First-principles data

Within PET-OMAD, by classical dynamics at 300 K, LiAgB₂ in R3m (temperature: 800) is found to have an α_L(300 K) from MD with a universal MLIP of 17.1 ppm/K.

CePtSi in Imm2 (temperature: 1200) was studied in PET-OMat, by classical dynamics at 300 K, where its α_L(300 K) from MD with a universal MLIP equals 10.6 ppm/K.